First-principles data

Calculations on NaCeVO5 (C2/c) with r²SCAN yield a shortest V–O bond length of 1.71 Å, a shortest Ce–O bond length of 2.11 Å and a shortest Na–O bond length of 2.32 Å.
Calculations on Ag3 Ba2 Sr2 (C2/m, No. 12) with r²SCAN yield a nearest-neighbour spacing d(Ag–Ag) of 2.82 Å, a shortest Sr–Ag bond length of 3.18 Å and a shortest Ba–Ag bond length of 3.41 Å.
Calculations on Bi1 F7 Tl4 (C2/m, No. 12) with r2SCAN+rVV10 yield a shortest Bi–F bond length of 2.25 Å and a shortest Tl–F bond length of 2.42 Å.
Calculations on H6 Mg2 Os1 (Fm3̄m, No. 225) with r²SCAN yield a shortest Os–H bond length of 1.68 Å and a shortest Mg–H bond length of 2.35 Å.
With r2SCAN+U+rVV10, we obtain for Cl5 Co1 Cs1 Pb1 (C2/c, No. 15) a shortest Co–Cl bond length of 2.28 Å, a shortest Pb–Cl bond length of 2.76 Å and a shortest Cs–Cl bond length of 3.29 Å.
With r2SCAN+rVV10, we obtain for C₁₂H₁₀CuN₄O₄ (P2₁/c, No. 14) a shortest C–H bond length of 1.08 Å, a nearest-neighbour spacing d(N–N) of 1.28 Å, a shortest O–N bond length of 1.29 Å, a nearest-neighbour spacing d(C–C) of 1.39 Å and a shortest Cu–O bond length of 1.90 Å.
With r2SCAN+rVV10, we obtain for C₈H₆O₂ (P2₁/c, No. 14) a shortest C–H bond length of 1.08 Å, a shortest C–O bond length of 1.22 Å and a nearest-neighbour spacing d(C–C) of 1.38 Å.
Calculations on Al1 Cr8 Hf1 Ta2 (P3m1, No. 156) with r²SCAN yield a nearest-neighbour spacing d(Cr–Cr) of 2.38 Å, a shortest Ta–Cr bond length of 2.80 Å, a shortest Cr–Al bond length of 2.82 Å and a shortest Hf–Cr bond length of 2.85 Å.
Calculations on Ag1 Au3 Ba2 Zn4 (P4̄m2, No. 115) with r²SCAN yield a shortest Au–Zn bond length of 2.65 Å, a shortest Ag–Zn bond length of 2.66 Å and a shortest Ba–Ag bond length of 3.46 Å.
With r²SCAN, we obtain for S8 Zn1 Zr4 (R3̄m, No. 166) a shortest Zr–S bond length of 2.56 Å and a shortest Zn–S bond length of 2.59 Å.
Calculations on Cl1 Mo1 O4 Tb1 (C2/m, No. 12) with r²SCAN yield a shortest Mo–O bond length of 1.74 Å, a shortest Tb–O bond length of 2.30 Å and a shortest Tb–Cl bond length of 2.72 Å.
Calculations on Ac3 Ce1 Cs3 Te8 (R3̄m, No. 166) with r2SCAN+rVV10 yield a shortest Ce–Te bond length of 3.12 Å, a shortest Ac–Te bond length of 3.32 Å and a shortest Cs–Te bond length of 3.82 Å.
Calculations on Eu1 Ge1 S3 (P1̄, No. 2) with r2SCAN+rVV10 yield a shortest Ge–S bond length of 2.17 Å and a shortest Eu–S bond length of 2.87 Å.
With r²SCAN, we obtain for Ag1 Sr2 Zn1 (Fm3̄m, No. 225) a shortest Sr–Ag bond length of 3.37 Å and a shortest Sr–Zn bond length of 3.37 Å.
Calculations on Ge2 In2 Sr3 (Immm, No. 71) with r²SCAN yield a shortest In–Ge bond length of 2.70 Å, a shortest Sr–Ge bond length of 3.31 Å and a shortest Sr–In bond length of 3.39 Å.
With r2SCAN+rVV10, we obtain for C10H8CaO11Zn (P2/c) a shortest H–O bond length of 0.97 Å, a shortest H–C bond length of 1.08 Å, a shortest C–O bond length of 1.23 Å, a nearest-neighbour spacing d(C–C) of 1.39 Å, a shortest Zn–O bond length of 1.96 Å and a shortest Ca–O bond length of 2.34 Å.
Calculations on CoNiCuAl (F-43m) with r²SCAN yield a shortest Co–Al bond length of 2.46 Å, a shortest Co–Cu bond length of 2.46 Å and a shortest Ni–Cu bond length of 2.46 Å.
Calculations on Ni5 P1 Si1 (P4/mmm, No. 123) with r²SCAN yield a shortest Ni–P bond length of 2.22 Å, a nearest-neighbour spacing d(Ni–Ni) of 2.45 Å and a shortest Ni–Si bond length of 2.45 Å.
Calculations on Cu1 Ir1 Y2 (Fm3̄m, No. 225) with r²SCAN yield a shortest Y–Cu bond length of 2.97 Å and a shortest Y–Ir bond length of 2.97 Å.
With r2SCAN+rVV10, we obtain for Br5 I1 Sr3 (Cmmm, No. 65) a shortest Sr–Br bond length of 3.01 Å and a shortest Sr–I bond length of 3.22 Å.
With r²SCAN, we obtain for Ca1 H1 Tl1 (P4/nmm, No. 129) a shortest Ca–H bond length of 2.28 Å and a nearest-neighbour spacing d(Tl–Tl) of 3.25 Å.
With r²SCAN, we obtain for Cs3 H8 Na1 Zn2 (P3̄m1, No. 164) a shortest Zn–H bond length of 1.62 Å, a shortest Na–H bond length of 2.40 Å and a shortest Cs–H bond length of 3.03 Å.
With r2SCAN+rVV10, we obtain for Br8 Na1 Sb1 Sn2 (P2/m, No. 10) a shortest Sb–Br bond length of 2.80 Å, a shortest Sn–Br bond length of 2.85 Å and a shortest Na–Br bond length of 2.90 Å.
Calculations on Bi4 O7 Pd1 (C2/m, No. 12) with r²SCAN yield a shortest Pd–O bond length of 2.00 Å and a shortest Bi–O bond length of 2.14 Å.
With r²SCAN, we obtain for Co3 Mn4 Pt1 (Pmmm, No. 47) a shortest Mn–Co bond length of 2.42 Å and a shortest Mn–Pt bond length of 2.54 Å.
With r²SCAN, we obtain for Fe1 Ge2 (P4₂/mnm, No. 136) a shortest Fe–Ge bond length of 2.30 Å.
Calculations on Al1 Au2 Sn2 (Cmc2₁, No. 36) with r²SCAN yield a shortest Au–Al bond length of 2.62 Å and a shortest Au–Sn bond length of 2.76 Å.
Calculations on Gd1 Te6 Tl9 (I4/m, No. 87) with r2SCAN+rVV10 yield a shortest Gd–Te bond length of 3.11 Å and a shortest Tl–Te bond length of 3.20 Å.
With r2SCAN+rVV10, we obtain for C₁₂H₁₂F₄I₂N₂ (P1̄, No. 2) a shortest C–H bond length of 1.09 Å, a shortest C–F bond length of 1.34 Å, a nearest-neighbour spacing d(C–C) of 1.39 Å, a shortest C–N bond length of 1.47 Å and a shortest C–I bond length of 2.13 Å.
Calculations on Fe2 Pd3 Pt3 (Pmmm, No. 47) with r²SCAN yield a nearest-neighbour spacing d(Pd–Pd) of 2.72 Å, a shortest Fe–Pt bond length of 2.73 Å and a shortest Pd–Pt bond length of 2.73 Å.
With r²SCAN, we obtain for In2 Si2 Sr3 (Immm, No. 71) a shortest In–Si bond length of 2.65 Å, a shortest Sr–Si bond length of 3.32 Å and a shortest Sr–In bond length of 3.37 Å.
Calculations on N2 Sb3 Sr7 (I4/mmm, No. 139) with r2SCAN+rVV10 yield a shortest Sr–N bond length of 2.55 Å and a shortest Sr–Sb bond length of 3.36 Å.